DFT results

| compound | space group | functional | cell volume V (hexagonal axes, 30 atoms) [Å³] |
|---|---|---|---|
| ferroelectric LiTaO3 | R3c | DFT (PBE) | 325.0 |